Computed values

* SnGe3C4 (P3m1): MACE-MPA-0 (machine-learned potential) unit cell volume 105.8 Å³, number of formula units Z 1
* tetragonal AGS: BEEF-vdW unit cell volume 363.7 Å³, number of formula units Z 4
* VAl intermetallic (Cmmm): r²SCAN unit cell volume (Z = 2) 56.14 Å³
* YIrMg intermetallic (Imma): SevenNet-0 (machine-learned potential) unit-cell volume 241.8 Å³, number of atoms in the cell 12
* barium aluminum silicide (BaAlSi) (P-6m2): r²SCAN cell volume V (3 atoms) 83.72 Å³
* ordered Cd0.5Zn0.5S (P3m1): PBEsol+D3(BJ) cell volume 86.26 Å³, number of atoms in the cell 4
* GeCl (R-3m): r²SCAN unit cell volume (hexagonal axes, Z = 6) 350.8 Å³
* MgHfPt4Zn2 (P4/mmm): r²SCAN volume of the conventional unit cell 124.5 Å³, number of atoms in the cell 8
* lithium iron oxide (Li2FeO3) (Cmc2_1): GGA-PBEsol volume of the unit cell (Z = 4) 253.2 Å³
* molybdenum nickel phosphide (MoNiP) (Pnma): r²SCAN conventional cell volume (12 atoms) 145.8 Å³
* K2ZnI4 (P21/m): r²SCAN+rVV10 volume of the unit cell (Z = 2) 558.3 Å³
* titanium carbide (Ti8C5) (R-3m): r²SCAN unit cell volume (hexagonal axes, Z = 3) 482.0 Å³, volume per atom 12.36 Å³